{"compound": "Ag2SnTe2S", "space_group": "Cmc21, orthorhombic", "method": "r2SCAN+rVV10", "V/N [Å³/atom]": 29.6}
{"compound": "MnBr3", "space_group": "R-3", "system": "no spin", "method": "rev-vdW-DF2", "V/N [Å³/atom]": 24.2}